DFT results

N1 Ti6 [P-31m, No. 162], partner: sapphire(0001) by a learned potential, on a structure that it relaxed and DFT didn't → MLIP work of adhesion to sapphire(0001) (MLIP-relaxed, not DFT-relaxed) 1.96 J/m2